First-principles data

| compound | symmetry | case | functional | remark | result | measured |
|---|---|---|---|---|---|---|
| orthorhombic Ti2Cu | Fmmm, no. 69 | - | PBEsol+DMFT | - | electronic specific heat coefficient Cel/T 3.888 mJ/(mol K²) | - |
| orthorhombic V5Au | Cmmm, no. 65 | - | DFT (r2SCAN) | - | energy above the hull (EAH) 30 meV per atom; atomisation energy per atom 4.52 eV/atom; density of states at the Fermi level 0.78 per eV per atom; Sommerfeld parameter γ from the bare DOS at EF 11.10 mJ/(mol K²); calculated density 8.89 g/cm³; ΔHf (incl. SOC) -0.079 eV/atom | - |
| Zr6Rh7Ga16 | Fm-3m | - | DFT (r2SCAN) | - | energy above the hull (EAH) 40 meV per atom; atomisation energy per atom 4.77 eV/atom; density of states at the Fermi level 0.56 per eV per atom; Sommerfeld parameter γ from the bare DOS at EF 38.3 mJ/(mol K²); calculated density 8.50 g/cm³ | - |
| monoclinic LiSr2ReN4 | P2_1/m, no. 11 | - | DFT (r2SCAN) | - | heat capacity at constant volume (50 K) 32.8 J/(mol K); heat capacity at constant volume (100 K) 75.2 J/(mol K); heat capacity at constant volume (200 K) 126.4 J/(mol K); heat capacity at constant volume (298 K) 152.8 J/(mol K); heat capacity at constant volume (600 K) 183.2 J/(mol K); heat capacity at constant volume (1000 K) 193.6 J/(mol K) | - |
| orthorhombic BaCl2·H2O | Pnma, no. 62 | - | DFT (r2SCAN) | - | heat capacity at constant volume (50 K) 40.2 J/(mol K); heat capacity at constant volume (100 K) 75.6 J/(mol K); heat capacity at constant volume (200 K) 102.6 J/(mol K); heat capacity at constant volume (298 K) 112.8 J/(mol K); heat capacity at constant volume (600 K) 124.2 J/(mol K); heat capacity at constant volume (1000 K) 131.4 J/(mol K) | heat capacity = 28.2 cal/(mol K) for BaCl2(H2O)1 (273 to 307 K, constant value given for the range) |
| Si0.59Al0.41O1.795 glass | - | - | r2SCAN+rVV10 | a learned potential made the glass | vibrational entropy at 300 K 1.71 k_B per atom; zero-point energy 99.4 meV per atom | - |
| Ti6MnCu | I4/mmm | - | DFT (r2SCAN) | - | energy above the hull (EAH) 62 meV per atom; atomisation energy per atom 4.42 eV/atom; density of states at the Fermi level 0.83 per eV per atom; Sommerfeld parameter γ from the bare DOS at EF 15.68 mJ/(mol K²); calculated density 5.46 g/cm³ | - |
| Co0.8Hf0.2 glass | - | - | DFT (r2SCAN) | a learned potential made the glass | vibrational entropy at 300 K 3.98 k_B per atom; zero-point energy 32.2 meV per atom | - |
| Rb2Ge2S5 | C2/c | - | r2SCAN+rVV10 | - | S_vib(50 K) 56.7 J/(mol K); S_vib(100 K) 132.3 J/(mol K); S_vib(200 K) 244.8 J/(mol K); S_vib(298 K) 322.2 J/(mol K); S_vib(600 K) 471.6 J/(mol K); S_vib(1000 K) 584.1 J/(mol K) | - |
| In3AlAs2P2 | Fmm2 | - | DFT (PBEsol) | - | lowest q = 0 optical phonon frequency ν_opt (minus sign if imaginary) 61.90 cm^-1; orientation-averaged linear thermal expansion coefficient αL(300 K) 4.251 ppm/K; Grüneisen constant γ at 300 K 0.558; molar heat capacity at constant pressure and 300 K 182.64 J/(mol K); S(298.15 K) 263.60 J/(mol K) | - |
| hexagonal TaCN3 | P6_3/m, no. 176 | - | PET-MAD, harmonic, at constant volume, on a structure that the potential relaxed and DFT didn't | - | harmonic vibrational heat capacity at T = 298 K using a machine-learning force field (MLFF) 71.5 J/(mol K) | - |
| monoclinic VMoGe4 | C2/m, no. 12 | - | PBEsol+DMFT | - | electronic specific heat coefficient Cel/T 7.038 mJ/(mol K²) | - |
| rhombohedral CuInS2 (copper indium disulfide) | R3m, no. 160 | - | DFT (PBEsol) | - | lowest q = 0 optical phonon frequency ν_opt (minus sign if imaginary) 41.12 cm^-1; orientation-averaged linear thermal expansion coefficient αL(300 K) 8.015 ppm/K; α⊥c(300 K) 7.588 ppm/K; linear expansion coefficient α∥c at 300 K 8.870 ppm/K; Grüneisen constant γ at 300 K 0.935; molar heat capacity at constant pressure and 300 K 92.44 J/(mol K) | - |
| hexagonal Hf2BeGeTe | P-6m2, no. 187 | - | r2SCAN+rVV10, quasi-harmonic to first order, at constant pressure, with the electrons' part, if any | - | constant-pressure heat capacity Cp at 300 K computed with the r2SCAN functional 112.0 J/(mol K) | - |
| monoclinic ScAu3Al | C2/m, no. 12 | - | DFT (r2SCAN) | - | energy above the hull (EAH) 33 meV per atom; atomisation energy per atom 4.23 eV/atom; density of states at the Fermi level 0.23 per eV per atom; Sommerfeld parameter γ from the bare DOS at EF 2.70 mJ/(mol K²); calculated density 12.61 g/cm³; ΔHf (incl. SOC) -0.677 eV/atom | - |
| orthorhombic MgPdAuGa | Pmmm, no. 47 | - | DFT (r2SCAN) | - | energy above the hull (EAH) 99 meV per atom; atomisation energy per atom 3.55 eV/atom; density of states at the Fermi level 0.28 per eV per atom; Sommerfeld parameter γ from the bare DOS at EF 2.64 mJ/(mol K²); calculated density 10.39 g/cm³; ΔHf (incl. SOC) -0.539 eV/atom | - |
| rhombohedral SrLa2Co | R3m, no. 160 | - | DFT (r2SCAN) | - | energy above the hull (EAH) 79 meV per atom; atomisation energy per atom 3.56 eV/atom; density of states at the Fermi level 0.73 per eV per atom; Sommerfeld parameter γ from the bare DOS at EF 6.88 mJ/(mol K²); calculated density 4.79 g/cm³ | - |
| FeSi-type ZrSb | - | - | DFT (r2SCAN) | - | energy above the hull (EAH) 9 meV per atom; atomisation energy per atom 4.92 eV/atom; density of states at the Fermi level 0.44 per eV per atom; Sommerfeld parameter γ from the bare DOS at EF 2.06 mJ/(mol K²); calculated density 7.75 g/cm³; ΔHf (incl. SOC) -0.805 eV/atom | - |
| GeRuS | Pmn21 | - | DFT (r2SCAN) | - | S_vib(50 K) 3.3 J/(mol K); S_vib(100 K) 17.1 J/(mol K); S_vib(200 K) 48.9 J/(mol K); S_vib(298 K) 73.5 J/(mol K); S_vib(600 K) 122.4 J/(mol K); S_vib(1000 K) 159.9 J/(mol K) | - |
| hexagonal WV3S8 | P-6m2, no. 187 | constrained to the WMo3S8 lattice | PBEsol+DMFT | - | electronic specific heat coefficient Cel/T 35.71 mJ/(mol K²) | - |
| trigonal Ba3ZrSn2O9 | P-3m1, no. 164 | - | DFT (r2SCAN) | - | heat capacity at constant volume (50 K) 63 J/(mol K); heat capacity at constant volume (100 K) 156 J/(mol K); heat capacity at constant volume (200 K) 261 J/(mol K); heat capacity at constant volume (298 K) 308 J/(mol K); heat capacity at constant volume (600 K) 354 J/(mol K); heat capacity at constant volume (1000 K) 366 J/(mol K) | - |
| orthorhombic NiPd6Ga | Cmmm, no. 65 | - | DFT (r2SCAN) | - | energy above the hull (EAH) 44 meV per atom; atomisation energy per atom 4.24 eV/atom; density of states at the Fermi level 0.61 per eV per atom; Sommerfeld parameter γ from the bare DOS at EF 11.44 mJ/(mol K²); calculated density 11 g/cm³ | - |
| tetragonal CaCoNiGe2 | I-4m2, no. 119 | - | DFT (r2SCAN) | - | energy above the hull (EAH) 0.0 meV per atom; atomisation energy per atom 4.33 eV/atom; density of states at the Fermi level 0.38 per eV per atom; Sommerfeld parameter γ from the bare DOS at EF 4.50 mJ/(mol K²); calculated density 6.15 g/cm³ | - |
| monoclinic BaCaCoN2 | C2/m, no. 12 | - | DFT (r2SCAN) | - | S_vib(50 K) 13.5 J/(mol K); S_vib(100 K) 41.5 J/(mol K); S_vib(200 K) 93.5 J/(mol K); S_vib(298 K) 133.0 J/(mol K); S_vib(600 K) 213.0 J/(mol K); S_vib(1000 K) 274.5 J/(mol K) | - |